Computed values

| crystal | symmetry | functional | result |
|---|---|---|---|
| scandium phosphide (ScP$_5$) | P2$_1$/m | r2SCAN | unit-cell volume (12 atoms) 224.6 Å³; volume per atom 18.72 Å³ |
| Co2Mn3F10 | C2/m | r²SCAN+U | conventional cell volume (Z = 2) 369.3 Å³ |
| lanthanum rhodium indium germanide (La$_3$Rh$_2$In$_3$Ge) | P$\bar{6}$2m | r2SCAN | volume of the unit cell 217.5 Å³; number of formula units Z 1 |
| Ti2Ir2Co2ZnAl | P-4m2 | r2SCAN | conventional cell volume 106.8 Å³; number of formula units Z 1 |
| chromium carbide (Cr$_2$C) | I4/mcm | WC | unit cell volume 105.5 Å³; number of formula units Z 4 |
| AgCuSiS$_3$ | Cc | HSE06 | unit cell volume 471.4 Å³; number of formula units Z 4; volume per atom 19.64 Å³ |
| lithium barium tantalum oxide (Li$_2$BaTa$_2$O$_7$) | I4/mmm | MACE-MPA-0+D3(BJ) (machine-learned potential) | unit-cell volume 295.3 Å³; number of atoms in the cell 24 |
| intermetallic CaMgSc$_4$In$_6$ | C2/m | HSE06 | cell volume V 561.6 Å³; number of formula units Z 2 |
| tungsten zirconium molybdenum sulfide (WZrMo$_2$S$_8$) | P$\bar{6}$m2 | HSE06+D3(BJ) | cell volume V (12 atoms) 211.9 Å³ |
| BaIBr2 | P-1 | r²SCAN+rVV10 | unit cell volume (Z = 2) 327.8 Å³ |
| marcasite FeTe$_2$ | Pnnm | r2SCAN | volume of the conventional unit cell 127.1 Å³; number of atoms in the cell 6; volume per atom 21.19 Å³ |
| YSn3 | Amm2 | r2SCAN | conventional cell volume 432.2 Å³; number of formula units Z 4 |
| lanthanum boride (LaB$_6$) | Pm$\bar{3}$m | PBEsol | cell volume V (Z = 1) 70.49 Å³ |
| lithium oxide (Li$_2$O) | Fm$\bar{3}$m | PBE | cell volume V (Z = 4) 99.00 Å³ |
| CoPO4 | Pc | r²SCAN+U | unit cell volume 344.6 Å³; number of formula units Z 4 |
| Be$_3$GePN$_5$ | Pna2$_1$ | r2SCAN | unit cell volume 334.4 Å³; number of atoms in the cell 40 |
| intermetallic RhPt$_4$ | I4/m | PET-OMat-S (machine-learned potential) | volume of the conventional unit cell 153.0 Å³; number of atoms in the cell 10 |
| AuSnF3 | P-1 | r²SCAN+rVV10 | unit cell volume 1201 Å³; number of formula units Z 16 |
| TaNb5Mo6 | Immm | MACE-MPA-0 (machine-learned potential) | unit cell volume 406.1 Å³; number of atoms in the cell 24 |
| Ba3SrAu2O | P1 | PBEsol | volume of the unit cell 437.4 Å³; number of formula units Z 2 |
| B1 InN | - | PBE | unit cell volume (8 atoms) 105.8 Å³ |
| ZrSi$_3$O$_8$ | Cmmm | PBEsol | unit cell volume 216.9 Å³; number of formula units Z 2; volume per atom 9.039 Å³ |
| In$_3$GaSb$_2$As$_2$ | P3m1 | PET-MAD-S 1.6 (machine-learned potential) | unit cell volume (8 atoms) 241.8 Å³ |
| In2BiP | P-4m2 | PBEsol+D3 | unit-cell volume (4 atoms) 121.2 Å³ |
| BaCaSn2O6 | Fm-3m | LDA | volume of the conventional unit cell 530.0 Å³; number of atoms in the cell 40; volume per atom 13.25 Å³ |
| Ca$_4$Zn$_2$N$_2$AsP | Pm | HSE06 | cell volume (Z = 1) 193.7 Å³ |
| Ga$_3$BP$_3$Sb | P3m1 | N12 | cell volume V 155.5 Å³; number of formula units Z 1 |
| BaNa$_2$GeSSe$_3$ | Cm | r2SCAN | cell volume 429.1 Å³; number of atoms in the cell 16 |
| elpasolite K$_2$NaAlF$_6$ | - | PBE | volume of the conventional unit cell (40 atoms) 563.0 Å³ |
| L12 Al3Y | Pm-3m | PBEsol | cell volume V 75.24 Å³; number of atoms in the cell 4 |
| zirconium titanium telluride (ZrTiTe$_4$) | P2/m | r²SCAN+D4 | conventional cell volume 177.5 Å³; number of formula units Z 1; volume per atom 29.58 Å³ |
| barium bismuth oxide (Ba$_7$Bi$_7$O$_{18}$) | P$\bar{1}$ | r²SCAN+U | volume of the conventional unit cell (64 atoms) 1183 Å³ |